| formula | symmetry | method | result |
|---|---|---|---|
| Sc3InN4 | R-3m | SevenNet-l3i5 (machine-learned potential) | cell volume (hexagonal axes) 285.6 Å³; number of formula units Z 3 |
| α-cristobalite SiO2 | P41212 | rigid-ion Morse (force field) | cell volume (Z = 4) 159.6 Å³ |
| V4Cr5 | I4/mmm, #139 | DFT-r2SCAN | cell volume (18 atoms) 229.0 Å³ |
| CaCo2In3 | Cmcm, #63 | DFT-r2SCAN | cell volume 483.8 Å³; number of formula units Z 4 |
| CdHg4SeTe4 | P1, #1 | Stillinger-Weber (force field) | cell volume 325.3 Å³; number of formula units Z 1 |
| ilmenite-type ZnTiO3 | - | PET-OMAD-S (machine-learned potential) | cell volume (hexagonal axes) 307.0 Å³; number of atoms in the cell 30 |
| UFe3B2 | P6/mmm, #191 | rSCAN | cell volume 62.49 Å³; number of atoms in the cell 6 |
| CrPd12Pt3 | P4/mmm, #123 | DFT-r2SCAN | cell volume 238.9 Å³; number of atoms in the cell 16; volume per atom 14.93 Å³ |